crystal & symmetry & theory & remark & result \\
\hline
ordered Si$_{0.5}$Ge$_{0.5}$ & P6$_{3}$/mmc & SevenNet-0 (machine-learned potential) & - & volume of the conventional unit cell 175.0 Å³; number of atoms in the cell 8; volume per atom 21.88 Å³ \\
Y$_{4}$GePTe$_{2}$ & P2/m & DFT (PBEsol) & - & volume of the conventional unit cell (Z = 1) 205.6 Å³; volume per atom 25.71 Å³ \\
Au$_{5}$CuSn$_{6}$ & P$\bar{3}$1m & MACE-MPA-0 (machine-learned potential) & - & volume of the conventional unit cell 277.8 Å³; number of atoms in the cell 12 \\
BaCa$_{2}$Ag$_{2}$Ga$_{2}$ & R$\bar{3}$m & PET-OMat-S (machine-learned potential) & - & volume of the conventional unit cell (hexagonal axes) 607.0 Å³; number of formula units Z 3 \\
SrPbTi$_{2}$O$_{6}$ & Pmm2 & DFT (PBE) & - & volume of the conventional unit cell (Z = 1) 138.5 Å³ \\
MgV$_{2}$Cl$_{6}$ & C2/m & PET-OMat-S+D3(BJ) (machine-learned potential) & not the ground state & volume of the conventional unit cell 381.5 Å³; number of atoms in the cell 18; volume per atom 21.19 Å³ \\
In$_{2}$AsBi & I$\bar{4}$2d & hybrid DFT (HSE06) & - & volume of the conventional unit cell (Z = 4) 528.5 Å³; volume per atom 33.03 Å³ \\
Sc$_{3}$As$_{2}$ & R$\bar{3}$m & DFT (PBEsol) & - & volume of the conventional unit cell (hexagonal axes, Z = 3) 330.2 Å³ \\
LaCu$_{3}$Ga$_{4}$O$_{12}$ & Im$\bar{3}$ & DFT (r2SCAN) & - & volume of the conventional unit cell (Z = 2) 396.8 Å³; volume per atom 9.920 Å³ \\
Rb2Te & P63/mmc & DFT (LDA) & - & volume of the conventional unit cell 228.7 Å³; number of formula units Z 2 \\
Rb$_{3}$K$_{2}$AgSb$_{2}$ & R$\bar{3}$m & r²SCAN+SOC & - & volume of the conventional unit cell (hexagonal axes, 24 atoms) 943.6 Å³ \\
Co2Fe2PtNi3 & I4mm & DFT (PBEsol) & - & volume of the conventional unit cell (16 atoms) 180.7 Å³; volume per atom 11.29 Å³ \\
InAl$_{4}$Sb$_{3}$As$_{2}$ & R3m & SevenNet-0 (machine-learned potential) & - & volume of the conventional unit cell (hexagonal axes) 859.9 Å³; number of formula units Z 3 \\
BaTaAg & P$\bar{3}$m1 & DFT (r2SCAN) & - & volume of the conventional unit cell 407.0 Å³; number of atoms in the cell 12 \\
KScTi$_{2}$O$_{6}$ & Pmm2 & DFT (PBEsol) & - & volume of the conventional unit cell 123.0 Å³; number of atoms in the cell 10 \\
PbZn4Cl12 & P312 & rev-vdW-DF2 & - & volume of the conventional unit cell (17 atoms) 395.1 Å³ \\
La$_{2}$FeMoCu$_{2}$Al$_{10}$ & C2 & SevenNet-l3i5 (machine-learned potential) & - & volume of the conventional unit cell 583.1 Å³; number of formula units Z 2 \\
TaNbAs$_{2}$O$_{10}$ & Pmc2$_{1}$ & DFT (PBE) & - & volume of the conventional unit cell 456.2 Å³; number of formula units Z 2; volume per atom 16.29 Å³ \\
MgCdZn$_{2}$Te$_{2}$Se$_{2}$ & C2 & PET-OMAD-S (machine-learned potential) & - & volume of the conventional unit cell 441.0 Å³; number of formula units Z 2; volume per atom 27.56 Å³ \\
GeMoO$_{4}$ & I4$_{1}$md & DFT (PBEsol) & - & volume of the conventional unit cell (Z = 4) 249.2 Å³; volume per atom 10.38 Å³ \\
C$_{18}$H$_{15}$NO$_{4}$ & P$\bar{1}$ & r²SCAN+rVV10 & - & volume of the conventional unit cell (76 atoms) 677.2 Å³ \\
Ni$_{2}$InAs & Pbcm & DFT (r2SCAN) & - & volume of the conventional unit cell (Z = 4) 246.1 Å³ \\
Sr3MoSe6 & C2/m & DFT (PBEsol) & - & volume of the conventional unit cell 567.4 Å³; number of formula units Z 2 \\
ZnCd$_{3}$S$_{4}$ & P$\bar{4}$3m & CHGNet 0.3.0 (machine-learned potential) & - & volume of the conventional unit cell 197.3 Å³; number of formula units Z 1 \\
RbNa$_{2}$AuS$_{2}$ & Pnnm & hybrid DFT (HSE06) & - & volume of the conventional unit cell 333.6 Å³; number of formula units Z 2 \\
BaSrZnS$_{3}$ & Pnma & r²SCAN+rVV10 & - & volume of the conventional unit cell 601.2 Å³; number of formula units Z 4 \\
CuZr2N3 & P63/mmc & DFT (r2SCAN) & - & volume of the conventional unit cell 158.6 Å³; number of atoms in the cell 12 \\
Pd$_{3}$Cu$_{5}$ & Cmmm & MEAM (force field) & - & volume of the conventional unit cell 197.9 Å³; number of atoms in the cell 16; volume per atom 12.37 Å³ \\
elemental rhodium & Fm$\bar{3}$m & DFT (PBEsol) & - & volume of the conventional unit cell (4 atoms) 54.01 Å³ \\
Ag$_{6}$InSb & P$\bar{6}$m2 & DFT (r2SCAN) & - & volume of the conventional unit cell 151.6 Å³; number of formula units Z 1 \\
HfCoSn & P$\bar{6}$2m & DFT (PBEsol) & - & volume of the conventional unit cell (Z = 3) 150.3 Å³ \\
MgLa$_{2}$TaO$_{6}$ & R$\bar{3}$ & PET-OMat-S (machine-learned potential) & - & volume of the conventional unit cell (hexagonal axes, 30 atoms) 388.2 Å³ \\